{"formula": "CuAl2Se4", "sg": "P-42m, No. 111", "case": "antimony substitutional on selenium (Sb_Se), 1/16 substitution", "xc": "r2SCAN", "substitution energy [eV]": 1.5}
{"formula": "spinel Mg2GeO4", "case": "bismuth substitutional on germanium (Bi_Ge), 1/8 substitution", "xc": "r2SCAN+D3(BJ)-ATM", "substitution energy [eV]": 3.5}
{"formula": "Ca3Ag2Zn2P4", "sg": "P-3m1", "case": "Y substituting for Ca (next to 3 Ag, 6 P and 3 Zn), 1 in 9", "xc": "PBEsol", "substitution energy [eV]": 0.0}
{"formula": "TiNb2Si6", "sg": "C222, No. 21", "case": "aluminum substitutional on silicon (Al_Si) (next to 4 Nb, 9 Si and 1 Ti), 1/24 substitution", "xc": "MACE-MPA-0 (machine-learned potential)", "substitution energy [eV]": 0.4}
{"formula": "Mg3Nb6O11", "sg": "P-3m1, No. 164", "case": "silicon substitutional on oxygen (Si_O) (next to 1 Mg and 3 Nb), 1/22 substitution", "xc": "SevenNet-l3i5 (machine-learned potential)", "substitution energy [eV]": 6.5}
{"formula": "NaBrF2", "sg": "P6_3/mmc, No. 194", "case": "chlorine substitutional on bromine (Cl_Br), 1/8 substitution", "xc": "LDA", "substitution energy [eV]": 0.4}
{"formula": "SnSb11", "sg": "P3m1", "case": "Ga substituting for Sn, 1 in 4", "xc": "PET-OMat-S (machine-learned potential)", "substitution energy [eV]": 0.2}
{"formula": "ScNiAl", "sg": "P31m, No. 157", "case": "gallium substitutional on aluminum (Ga_Al), 1/9 substitution", "xc": "r2SCAN", "remark": "doubtful: the cell's symmetry or starting geometry may have kept it from a lower structure", "substitution energy [eV]": -0.1}
{"formula": "MgTiCu4", "sg": "F-43m, No. 216", "case": "zirconium substitutional on titanium (Zr_Ti), 1/4 substitution", "xc": "MACE-MPA-0 (machine-learned potential)", "substitution energy [eV]": -0.6}
{"formula": "TaPd", "sg": "P4/nmm, No. 129", "case": "sodium substitutional on tantalum (Na_Ta), 1/16 substitution", "xc": "r2SCAN", "substitution energy [eV]": 2.1}
{"formula": "V3Mo2Pd", "sg": "P4/mmm, No. 123", "case": "niobium substitutional on vanadium (Nb_V) (next to 4 Mo, 4 Pd and 6 V), 1/12 substitution", "xc": "MACE-MPA-0 (machine-learned potential)", "substitution energy [eV]": 0.1}
{"formula": "Sr2SiS4", "sg": "P2_1/m, No. 11", "case": "selenium substitutional on sulfur (Se_S) (site 2 of 3), 1/16 substitution", "xc": "r2SCAN", "substitution energy [eV]": 0.4}
{"formula": "Ba2AuCu3As4", "sg": "C222, No. 21", "case": "phosphorus substitutional on arsenic (P_As) (site 1 of 3), 1/12 substitution", "xc": "PBEsol", "substitution energy [eV]": 0.0}
{"formula": "CrTi2ZrN4", "sg": "R3m, No. 160", "case": "oxygen substitutional on nitrogen (O_N) (next to 3 Cr and 3 Ti), 1/16 substitution", "xc": "r2SCAN", "substitution energy [eV]": -1.7}
{"formula": "Ca2Ir2GaAl", "sg": "C2/c, No. 15", "case": "silver substitutional on iridium (Ag_Ir), 1/8 substitution", "xc": "optPBE-vdW", "remark": "doubtful: it includes the strain energy of another functional's geometry", "substitution energy [eV]": 1.1}
{"formula": "K2Mo3As3", "sg": "P-6m2", "case": "V substituting for Mo (site 2 of 2), 1 in 12", "xc": "r2SCAN", "substitution energy [eV]": -0.2}
{"formula": "Ba2UCuO6", "sg": "I4/m, No. 87", "case": "fluorine substitutional on oxygen (F_O) (4-fold site), 1/18 substitution", "xc": "SevenNet-0 (machine-learned potential)", "substitution energy [eV]": -1.4}
{"formula": "Ba2Ti13O22", "sg": "Cmce, No. 64", "case": "fluorine substitutional on oxygen (F_O) (site 5 of 7), 1/44 substitution", "xc": "r2SCAN+D3(BJ)-ATM", "substitution energy [eV]": 0.7}
{"formula": "Ca6IrAg5", "sg": "C2/m", "case": "Cd substituting for Ag (next to 8 Ca), 1 in 15", "xc": "HSE06", "substitution energy [eV]": 0.2}
{"formula": "CaTi2O4", "sg": "Cmcm", "case": "Re substituting for Ti, 1 in 12", "xc": "HSE06", "substitution energy [eV]": 5.5}
{"formula": "CsCl2", "sg": "I4/mmm", "case": "Ba substituting for Cs, 1 in 10", "xc": "HSE06", "remark": "doubtful: the cell's symmetry or starting geometry may have kept it from a lower structure", "substitution energy [eV]": -2.7}
{"formula": "black P", "sg": "Cmce", "case": "Cl substituting for P, 1 in 24", "xc": "r2SCAN+D3(BJ)", "substitution energy [eV]": 2.0}
{"formula": "In2GaBAs4", "sg": "Pmm2", "case": "S substituting for As (next to 2 B), 1 in 16", "xc": "r2SCAN", "substitution energy [eV]": -0.8}
{"formula": "NaAuPbTe2", "sg": "P-1, No. 2", "case": "silver substitutional on lead (Ag_Pb), 1/6 substitution", "xc": "HSE06", "remark": "doubtful: it includes the strain energy of another functional's geometry", "substitution energy [eV]": 1.6}
{"formula": "Ba5SSe4", "sg": "Immm, No. 71", "case": "phosphorus substitutional on selenium (P_Se) (site 2 of 2), 1/20 substitution", "xc": "r2SCAN+D3(BJ)", "substitution energy [eV]": 3.3}